compound  symmetry  case  theory  W_adh with Au(111) (DFT, r²SCAN) [J/m^2]  r2SCAN wetting ratio with Au(111)  r²SCAN-calculated excess energy per unit area of the interface with Au(111) [J/m^2]
platinum tin oxide (PtSn3O8)  P2/m  partner: Au(111), face: (2 0 1)  r²SCAN  0.87  0.50  1.51